First-principles data

Task: estimate the GGA-PBE result for LiSc2Sn2 [No. 127].
Answer: total magnetic moment per formula unit 0.00 μB

Q: What does DFT-LDA give for Fe5Co [No. 164]?
A: The net magnetic moment is 13.99 μB/formula unit.

Q: What does HSE give for GeIrO4 [P21/c]?
A: The magnetic moment per formula unit is 0.00 μB.

Q: What does r²SCAN give for Sr2ScReO6 [No. 87]?
A: The magnetic moment is 2.0 μB/formula unit.

Task: estimate the r2SCANh result for Sr24Sn3GeO32 [No. 221].
Answer: magnetic moment 0.00 μB/formula unit

Task: estimate the vdW-DF-cx result for CsVSe2 [No. 15].
Answer: total spin moment per formula unit 0.55 μB

Q: What does rev-vdW-DF2 give for HCl [No. 36]?
A: The total magnetic moment is 0.00 μB/formula unit.

Q: What does GGA-PBE give for YCrO3 [R-3c]?
A: The magnetic moment per formula unit is 0.00 μB.

Q: What does GGA-PBE give for Ba2Sr2Cu13 [No. 191]?
A: The total spin moment is 0.00 μB/formula unit.

Q: What does GGA-PBEsol give for Mn2CoGa [No. 216] (remark: doubtful)?
A: The total magnetic moment is 2.02 μB/formula unit.

Q: What does r2SCAN+rVV10 give for IrH2Br6 [No. 15]?
A: The net magnetic moment is 0.00 μB per formula unit.

Q: What does r²SCAN give for K5Mn2FeO6 [No. 122] (remark: another spin order may be lower)?
A: The net magnetic moment is 5.00 μB/formula unit.

Q: What does HSE give for Yb2NiPdSb2 [P-4m2] (remark: 4f moments left out)?
A: The magnetic moment per formula unit is 0.00 μB.

Q: What does GGA-PBE give for LiSrBi [No. 194]?
A: The magnetic moment is 0.00 μB/formula unit.

Task: estimate the r2SCAN+rVV10 result for CaO2 [I4/mmm].
Answer: net magnetic moment 0.00 μB/formula unit

Task: estimate the HSE result for SrBPO5 [P3121].
Answer: net magnetic moment 0.00 μB per formula unit

Task: estimate the r²SCAN result for KZnVO4 [No. 82].
Answer: net magnetic moment 0.00 μB/formula unit

Task: estimate the r²SCAN result for Nb6C3N2 [No. 12].
Answer: magnetic moment per formula unit 0.00 μB

Q: What does r2SCAN+rVV10 give for KTlBr4 [No. 19]?
A: The net magnetic moment is 0.00 μB per formula unit.

Q: What does r2SCAN+U give for V3Tc2F15 [No. 9]?
A: The total magnetic moment per formula unit is 2.0 μB.

Task: estimate the r²SCAN result for Zn2MnWO6 [No. 14] (remark: other calculations of this phase find no net moment).
Answer: total spin moment per formula unit 5.0 μB

Q: What does r2SCAN+U give for SrCu3O4 [No. 65]?
A: The net magnetic moment is 0.00 μB/formula unit.

Task: estimate the GGA-PBEsol result for NbW2Mo3Co7 [No. 160] (remark: another spin order may be lower).
Answer: total spin moment per formula unit 1.53 μB

Task: estimate the r2SCAN+rVV10 result for FeCo3Al2 [No. 123].
Answer: magnetic moment 5.23 μB/formula unit